Crystal; Space group; Theory; Result
NaSr2Ta3O9; P-3m1; GGA-PBEsol; "lattice constant a 5.650 Å; cell length c 6.915 Å"
monoclinic Be₂Si₂Bi₃Sb; No. 5; GGA-PBEsol; "lattice constant a 13.27 Å; b lattice parameter 5.933 Å; cell length c 5.909 Å; calculated density 6.554 g/cc; mean nearest-neighbor separation 2.497 Å; lattice angle β of the conventional cell 116.3 degrees"